Computed values

Formula	Space group	System	Theory	Remark	Result
AgMg2O6W	P1	-	DFT (r2SCAN)	-	volume 11.4 Å³/atom
BiSe2	C2/m	n-type conduction	HSE06 + SOC	-	highest power factor over relaxation time (300 K) 9.1 ×10¹⁰ W/(m K² s); highest power factor over relaxation time (600 K) 22 ×10¹⁰ W/(m K² s); highest power factor over relaxation time (900 K) 32 ×10¹⁰ W/(m K² s)
Si33.33O66.67 glass (at.%)	-	Cr_Si, site-to-site average	hybrid DFT (HSE06)	this method failed its lab check; a learned potential made the glass; HSE06 spreads holes too much in silica	transition level above valence band (+1/0) 1.47 eV; transition level below conduction band (+1/0) 6.03 eV; transition level above valence band (0/-1) 4.34 eV; transition level below conduction band (0/-1) 3.15 eV; transition level above valence band (-1/-2) 7.08 eV; transition level below conduction band (-1/-2) 0.41 eV
film of I4/mmm Ba4As2O(001) on Pnma Sb2Se3(100)	-	-	r²SCAN+rVV10	-	work of separation 0.75 J/m²; shortest distance across 2.50 Å; interface dipole -1.08 eV
C13H11CdCl2NO5	P21	-	r²SCAN+rVV10	-	calculated least direct gap 3.26 eV
O3SrTc (001)	C2/m	8.2 Å thick	r²SCAN+rVV10	-	surface electron affinity 3.84 eV
BiNi3O6	Pc	-	r²SCAN+U+rVV10	the magnetic order is undecided	magnetic moment 0.00 μB/atom
Ba2CaCuF14Mo2	C2/c	-	r²SCAN+U	-	magnetic moment 0.25 μB/atom
monoclinic O3RbTa	-	Pm_Rb, 4i site, fractional coordinates 0.34, 0, 0.26, growth regime where this defect forms most readily	r²SCAN with HSE06 band edges	further charges may be stable	formation energy with Fermi level at valence band top (charge +2) -6.54 eV
SnSr2Tl2Zn	Cm	-	DFT (r2SCAN)	-	density 7.34 g/cm³; energy above competing phases 76 meV/atom; cohesive energy 2.53 eV/atom; states at Fermi level 0.28 per eV per atom
CrRh4	I4/m	-	r²SCAN + SOC	-	spin magnetisation 0.29 T
AgLaOS	P4/nmm	V_O	DD-RSH-CAM	further charges may be stable; The perfect crystal gains by a distortion that a defect or a carrier set off in another calculation, so it is probably unstable at 0 K, and these numbers are for the undistorted form	transition level above valence band (+2/+1) 1.95 eV; transition level below conduction band (+2/+1) 0.86 eV